NbS2 (P-3m1) by vdW-DF-cx => unit-cell volume (Z = 1) 55.40 Å³
InZn$_{2}$CuSr (Imm2, orthorhombic) by HSEsol => unit-cell volume (10 atoms) 209.5 Å³, volume per atom 20.95 Å³
Ti$_{3}$NaC$_{2}$O$_{2}$ (R$\bar{3}$m, rhombohedral) by DFT-r2SCAN => unit-cell volume (hexagonal axes) 247.7 Å³, number of atoms in the cell 24, volume per atom 10.32 Å³
Cu$_{3}$Pd$_{2}$La$_{3}$ (Cmcm, orthorhombic) by DFT-r2SCAN => unit-cell volume 724.2 Å³, number of formula units Z 4, volume per atom 22.63 Å³
Cd2AsBr (R3m) by SevenNet-l3i5+D3(BJ) (machine-learned potential) => unit-cell volume (hexagonal axes) 367.6 Å³, number of atoms in the cell 12
HgS (Pm-3n) by r2SCAN+rVV10 => unit-cell volume 382.7 Å³, number of formula units Z 6, volume per atom 31.89 Å³
CoPS (Pmn21) by DFT-PBE => unit-cell volume 81.48 Å³, number of atoms in the cell 6
ScPt2Si3 (C2/m) by DFT-r2SCAN => unit-cell volume 382.3 Å³, number of formula units Z 4
PbCs$_{2}$O$_{2}$ (P$\bar{1}$, triclinic) by DFT-r2SCAN => unit-cell volume (20 atoms) 579.0 Å³
Al$_{2}$Ni (Immm, orthorhombic) by DFT-r2SCAN => unit-cell volume 78.65 Å³, number of atoms in the cell 6
Co$_{6}$OF$_{11}$ (Amm2, orthorhombic) by r2SCAN+U => unit-cell volume (36 atoms) 412.9 Å³
NiCo$_{2}$MoSi$_{5}$ (Cm, monoclinic) by GFN1-xTB (tight binding) => unit-cell volume 267.5 Å³, number of formula units Z 2